Computed values

| Formula | Space group | Theory | Volume of the conventional unit cell [Å³] | Number of atoms in the cell |
|---|---|---|---|---|
| LiSbO₂ | C2/c | r2SCAN | 224.5 | 16 |